Simulation summary

When rhombohedral GaF3 (01-12) on rhombohedral MgTiO3 (01-12) is calculated with r²SCAN+rVV10 with HSE06 band edges, the valence band lineup (GaF3 measured from MgTiO3) is -2.69 eV and the conduction band lineup (GaF3 measured from MgTiO3) is -0.19 eV.
When calcium zirconium borate (No. 148) is calculated with r²SCAN, at 300 K with vibrations, the vibrationally corrected r²SCAN volume at 300 K is 11.46 Å³/atom.
When Cr4 Mo1(110) (No. 87) (9.1 Å film) is calculated with PBEsol, the work function Φ is 4.0 eV.
We ran HSE06 on tin dioxide (No. 152) and found that its static relative permittivity is 6. Experiment gives SnO2 (P42/mnm) a static permittivity of 9 (ceramic).
We ran r2SCAN on P2 Ru2 Zr1 (No. 139) and found that its stiffness coefficient c11 is 380 GPa, its stiffness coefficient c12 is 150 GPa, its stiffness coefficient c13 is 147 GPa, its stiffness coefficient c33 is 385 GPa, its stiffness coefficient c44 is 70.3 GPa and its stiffness coefficient c66 is 155 GPa.
We ran r2SCAN on Fe2Rh6Ir (C2/m) and found that its maximum integrated spin magnetization within an atomic sphere is 3.27 Bohr magnetons.
We ran r2SCAN on Al3 Au2 Sc3 (No. 189) and found that its Al quadrupolar coupling constant C_Q (absolute value) is 6.87 MHz and its highest ν_NQR(Al) is 1.98 MHz.
When D019 MoRh3 is calculated with r2SCAN, the highest lattice vibrational frequency is 253 1/cm, the phonon band center is 181 1/cm, the first-moment Debye temperature is 347 K, the largest gap in the phonon spectrum is 0 1/cm, the zero-point energy is 33.6 meV atom⁻¹ and the specific heat c_v at 298 K is 0.231 J/g·K.
When Pnma ScAlO3(001) on P-3m1 BaMg2P2(10-11) is calculated with r²SCAN+rVV10, the ideal work of separation is 0.99 J/m^2, the closest atomic contact across the interface is 1.99 Å and the interfacial dipole shift is 0.61 eV.
We ran r²SCAN with hybrid band edges on the amorphous B2Ca2O5/4H-SiC insulator-semiconductor interface (remark: a learned potential made the glass; this method failed a lab check: barrier for electrons) and found that its conduction band lineup (B2Ca2O5 measured from 4H-SiC) is 0.968 eV.
We ran r²SCAN+rVV10 on H4 Rb6 Se1 (No. 63) and found that its electron effective mass along a is 1.1 m_e, its electron effective mass along b is 1.4 m_e and its electron mass parallel to the c-axis is 1.7 m_e.
We ran r²SCAN+rVV10 on Cs1 H2 Pt1 Rb1 (No. 160) and found that its computed lowest direct energy gap with spin–orbit effects is 2.11 eV.
When LaMg2Pd2 (I4/mmm) is calculated with r2SCAN, the B_0 is 74 GPa.
When Ca2 Hf1 P4 Sc1 (No. 10) is calculated with r2SCAN, the formation energy per atom is -1.4 eV atom⁻¹.
We ran r²SCAN+rVV10 on a-Hf14.6Si11.8Al8.3O65.3 (remark: a learned potential made the glass) and found that its clamped-ion relative permittivity is 3.17 and its static dielectric constant κ is 10.0.
When gallium antimonide-I is calculated with r2SCAN, the formation energy per atom is -0.2 eV atom⁻¹. Experimentally, GaSb (F-43m) has a formation enthalpy of -9.9 kcal/mol (298 K).
When V4Co5Sb5 (I-4) (-1% biaxial strain in the (100) plane) is calculated with PBEsol (remark: doubtful), the orientationally averaged effective hole mass (harmonic average) is 1.658 m_e.
We ran r²SCAN+U on calcite-type iron borate(10-11) (No. 167) (outermost layer half a layer of Fe, subsurface O) and found that its E_SS − E_V (filled surface states) is 0.48 eV and its isotropic part of the surface stress tensor (positive for tension) is -0.4 N/m.
We ran r2SCAN on As3 C1 Nb4(10-10) (No. 194) and found that its work function Φ is 4.6 eV.
When Al4 Co1 Ta2 (No. 8) is calculated with PET-OMat-S (machine-learned potential), the volume is 15 Å³/atom.
When N_Te in Bi1 Ga1 Te1 (No. 8) (site 2a at 0.25 0 0.68, in the growth that favours it most) is calculated with r²SCAN+rVV10 with HSE06 band edges, the formation energy (E_F = E_g/2) is 1.98 eV.
When Mg_In in cubic indium germanate (in the growth that favours it most) is calculated with r²SCAN with HSE06 band edges (remark: further charges may be stable), the formation energy (E_F = E_g/2) is 1.00 eV.
When BaWF8 (Cmcm) is calculated with r2SCAN, the theoretical density is 5.71 g/cm³, the decomposition energy ΔE_d (compound minus competing phases) is -19 meV atom⁻¹ and the cohesive energy E_c is 5.00 eV atom⁻¹.
We ran HSE06 on GaAl2N2Sb (P21) (on the lattice of GaAl2N2As) and found that its computed E_g (direct) is 2.009 eV.